* KGe3As3 [Pnma], at 300 K: r2SCAN+rVV10 median speed (heat carriers along the best direction) 1.7 km/s, median lifetime (heat carriers along the best direction) 11 ps
* ZrGeSe3S [Cmc21, orthorhombic], 600 K: r2SCAN+rVV10 median speed (heat carriers along the worst direction) 1.2 km/s, median lifetime (heat carriers along the worst direction) 39 ps
* V5Se4 [C2/m], at 300 K: r²SCAN median speed (heat carriers along the best direction) 2.2 km/s, median lifetime (heat carriers along the best direction) 11 ps
* Ti2Sn [P63/mmc], at 600 K: r²SCAN median speed (heat carriers along the best direction) 2.8 km/s, median lifetime (heat carriers along the best direction) 2.8 ps
* PaOI2 [R3m, rhombohedral], 600 K: r2SCAN+rVV10 median speed (heat carriers along the best direction) 1.7 km/s, median lifetime (heat carriers along the best direction) 6.1 ps
* ε-TaN [P-62m, hexagonal], 300 K: r²SCAN median speed (heat carriers along the worst direction) 1.6 km/s, median lifetime (heat carriers along the worst direction) 140 ps
* GaTe [R3m, rhombohedral], 600 K: r2SCAN+rVV10 median speed (heat carriers along the best direction) 1.6 km/s, median lifetime (heat carriers along the best direction) 21 ps
* Al2Sr3P4 [Pnnm, orthorhombic], 600 K: r2SCAN+rVV10 median speed (heat carriers along the worst direction) 2.4 km/s, median lifetime (heat carriers along the worst direction) 7.1 ps
* Ge2SeS [R3m, rhombohedral], 300 K: r2SCAN+rVV10 median speed (heat carriers along the worst direction) 1.2 km/s, median lifetime (heat carriers along the worst direction) 3.0 ps
* BSeF [R3m, rhombohedral], 300 K: r2SCAN+rVV10 median speed (heat carriers along the best direction) 3.2 km/s
* KNiIO6 [P312], at 300 K: r²SCAN median speed (heat carriers along the worst direction) 1.7 km/s, median lifetime (heat carriers along the worst direction) 13 ps
* SrRu2O6 [P-31m], at 300 K: r²SCAN median speed (heat carriers along the worst direction) 1.6 km/s, median lifetime (heat carriers along the worst direction) 11 ps
* MoYN3 [Ama2, orthorhombic], 600 K: r²SCAN median speed (heat carriers along the best direction) 3.1 km/s, median lifetime (heat carriers along the best direction) 2.4 ps
* SrY2O4 [Pnma], at 300 K: r²SCAN median speed (heat carriers along the worst direction) 2.4 km/s, median lifetime (heat carriers along the worst direction) 11 ps
* hexagonal In2ZnS4 [P-3m1, trigonal], 300 K: r2SCAN+rVV10 median speed (heat carriers along the worst direction) 1.7 km/s, median lifetime (heat carriers along the worst direction) 52 ps
* PtSe2 [R-3m, rhombohedral], 300 K: r2SCAN+rVV10 median speed (heat carriers along the best direction) 2.1 km/s, median lifetime (heat carriers along the best direction) 54 ps